DFT results

Formula  Space group  System  Theory  Result
ScMg2Au  P4mm  -  r²SCAN  reflectivity at 450 nm 56 %; reflectivity at 550 nm 58 %; reflectivity at 633 nm 66 %; reflectivity at 650 nm 67 %
ReB2-type RuB$_{2}$  P6$_{3}$/mmc, No. 194  uniaxial strain ε = -1% along [0001]  r²SCAN  DOS near E$_{F}$ (about ±0.2 eV) 0.331 states/eV per atom; energy difference ΔE with respect to the unstrained lattice 2.236 meV per atom; σ (uniaxial, tension positive) -7.948 GPa
NaNbN$_{2}$  R-3m, No. 166  CB electrons  HSE06 + SOC  maximum power factor divided by relaxation time at 300 K 12 ×10¹⁰ W/(m K² s); maximum power factor divided by relaxation time at 600 K 42 ×10¹⁰ W/(m K² s); maximum power factor divided by relaxation time at 900 K 86 ×10¹⁰ W/(m K² s)
Bi8S3  R-3m  -  r²SCAN+D4  volumetric mass density 8.57 g/cm³; formation energy with respect to competing phases 37 meV per atom; density of states at the Fermi energy 0.06 per eV per atom
Na$_{6}$Si$_{2}$Se$_{7}$  C2/c, No. 15  -  r²SCAN+rVV10  Bader partial charge averaged over Na sites 0.86 e; Bader partial charge averaged over Si sites 2.24 e; Bader partial charge averaged over Se sites -1.37 e
LuScMn$_{2}$Ru$_{2}$Si$_{2}$Ge$_{2}$  C222, No. 21  1/1 SL  r²SCAN  magnetic moment 0.6 μ_B/atom
calcite-type VBO3  R-3c  -  rVV10  spin magnetic moment of V 1.58 μB
YbTaRu$_{2}$  P4/mmm, No. 123  -  r²SCAN  CIE L* 78; a* 1; CIE 1976 b* coordinate 3; CIELAB chroma C* 3